Simulation summary

- NaMgScBr6 [P-31c]: r2SCAN+rVV10 valence-band hole effective mass within the ab plane 13 m_e, mh* (∥ c) 0.96 m_e
- CsErP4O12 [P21/c]: r²SCAN hole effective mass at 4° from the a axis 17 m_e, b-axis hole effective mass 42 m_e, mh* (4° from c*) 46 m_e
- monoclinic Tb2SmK3O6 [#12]: r²SCAN a-axis hole effective mass 1.7 m_e, b-axis hole effective mass 1.8 m_e, effective mass of holes along c* 7.4 m_e
- monoclinic NpTlI6 [#12]: r2SCAN+rVV10 hole mass 5° off [101] 0.77 m_e, hole mass 8° off [10−1] 1.6 m_e, b-axis hole effective mass 2.0 m_e
- tetragonal AcNaOBr2 [#129]: r2SCAN+rVV10 valence-band hole effective mass within the ab plane 2.9 m_e, mh* (∥ c) 2.5 m_e
- Ce2Br2Cl3 [C2/m]: r2SCAN+U hole mass 23° off [101] 8.2 m_e, b-axis hole effective mass 32 m_e, hole mass 4° off [10−1] 43 m_e
- triclinic C12H14N4O6Zn [#2]: r2SCAN+rVV10 hole effective mass mh* at 19° from [001] 2.3 m_e, mh* (7° from b) 5.9 m_e, hole effective mass at 17° from the a* axis 45 m_e
- monoclinic KCmSiSe4 [#4]: r2SCAN+rVV10 b-axis hole effective mass 0.56 m_e, hole effective mass at 20° from the a axis 10 m_e, hole mass 5° off [101] 20 m_e